First-principles data

* CdZn5Te6 (R3m): PET-OMat-S+D3(BJ) (machine-learned potential) lowest optical phonon at the zone centre (negative if imaginary) 21.67 cm⁻¹, mean lattice thermal conductivity at 300 K 4.547 W/(m K), lattice thermal conductivity across the c axis at 300 K 5.141 W/(m K), lattice thermal conductivity along the c axis at 300 K 3.358 W/(m K), mean lattice thermal conductivity at 300 K with a single isotope of each element 4.648 W/(m K)